{"formula": "Ga6P4AsSb", "sg": "Cm", "xc": "SevenNet-0 (machine-learned potential)", "unit cell volume [Å³]": 538.2, "number of atoms in the cell": 24}